Calculated properties

Compound & Symmetry & System & Theory & Remark & Result \\
\hline
NbPd$_{6}$Ag & P4/mmm, no. 123 & - & r2SCAN & - & colour CIELAB (L*) 85; colour CIELAB (a*) -1; colour CIELAB (b*) 2; colour CIELAB (C*) 3 \\
CrVAsO$_{6}$ & P4$_{2}$nm, no. 102 & - & r2SCAN+U and HSE06 & - & highest polar longitudinal frequency 825 cm-1 \\
YbBi2 & Cmcm & - & r2SCAN+rVV10 & - & mean Bader charge (Yb) 1.34 e; mean Bader charge (Bi) -0.67 e \\
K$_{3}$RbGe$_{2}$As$_{4}$ & Cm, no. 8 & - & PBEsol & doubtful & mean electronic relative permittivity 7.192; long-wavelength refractive index (mean over directions) 2.682 \\
Mg$_{2}$Zr$_{2}$Ir$_{3}$ & R$\bar{3}$m, no. 166 & - & r2SCAN & - & unscreened plasma energy of free electrons 4.02 eV; least unscreened plasma energy over polarisations 3.40 eV; lowest plasmon 14.18 eV; plasmonic quality −ε1/ε2 at 633 nm 0.11; sunlight absorbed by an opaque piece 44 %; daylight through a 10 nm film 32 % \\
TlInSn$_{2}$Br$_{6}$ & R3, no. 146 & - & r2SCAN+rVV10 & - & distance to the next valence band 0.21 eV \\
Bi$_{3}$AsSe$_{3}$ & P2$_{1}$/m, no. 11 & hole transport & HSE06+SOC & - & highest power factor over relaxation time (300 K) 8.4 ×10¹⁰ W/(m K² s); highest power factor over relaxation time (600 K) 27 ×10¹⁰ W/(m K² s); highest power factor over relaxation time (900 K) 48 ×10¹⁰ W/(m K² s) \\
(10$\bar{1}$0)-oriented BaCa$_{2}$Se$_{3}$ surface & P$\bar{3}$m1, no. 164 & outermost layer Se (out of CaSe), subsurface Ca (out of CaSe) and BaSe & r2SCAN+rVV10 & - & surface energy 1.04 J/m2 \\